## CsIn2Sn2Br7 in Imm2
HSE06 results
computed band-gap energy: 1.84 eV

## VNbO4 in P21/m, under +4.5% shear between [001] and [100]
SCAN results
computed band-gap energy: 0.20 eV

## Li2HfS3 in C2/c
r2SCAN results
computed band-gap energy: 1.74 eV

## Na2Pb2MgO6 in C2/m
HSE06 results
computed band-gap energy: 2.70 eV

## ZrFeNi2Pd2 in Imm2
LDA results
computed band-gap energy: 0.00 eV

## Cu2HgSnTe2S2 in Fmm2
HSE06 results
computed band-gap energy: 0.29 eV

## BaPtZn in P63/mmc, -1% uniaxial strain along [11-20]
r²SCAN+D3(BJ) results
computed band-gap energy: 0.00 eV

## K3Ag2HP4O14 in P-1
HSE06 results
computed band-gap energy: 2.47 eV

## AlN0.031P0.969 in F-43m, randomly substituted solid solution
HSE06 results
computed band-gap energy: 2.23 eV

## KSe2 in Fmmm
r²SCAN+rVV10 results
computed band-gap energy: 0.00 eV

## SrAg in Pm-3m, on the lattice of SrMg
PBEsol results
computed band-gap energy: 0.00 eV

## Ti5Co4Al in P4/mmm
PBEsol results
computed band-gap energy: 0.00 eV